First-principles data

r²SCAN+SOC gives electrons in the conduction band of CrSr2O5 in C2/m (remark: The undoped crystal's own electrons and holes change the coefficient by 10 μV/K or more up to 10¹⁸ per cm³ at 600 K and up to 10¹⁹ at 900 K, and the second set's often at heavier doping and lower temperature too. Those values, of which some even have their sign reversed, hang on the gap, and on giving electrons and holes the same relaxation time. r2SCAN usually makes a gap too narrow. HSE06 gives these bands a gap of 2.13 eV; The electrons are so heavy that they may hop rather than move in bands, which the calculation assumes) a (S²σ/τ)_max at room temperature of 9.5 ×10¹⁰ W/(m K² s), a (S²σ/τ)_max at T = 600 K of 9.7 ×10¹⁰ W/(m K² s) and a (S²σ/τ)_max at T = 900 K of 8.3 ×10¹⁰ W/(m K² s).
r²SCAN+SOC predicts that electrons in the conduction band of In2Zn3Te6 in R3 has a (S²σ/τ)_max at room temperature of 17 ×10¹⁰ W/(m K² s), a (S²σ/τ)_max at T = 600 K of 39 ×10¹⁰ W/(m K² s) and a (S²σ/τ)_max at T = 900 K of 54 ×10¹⁰ W/(m K² s).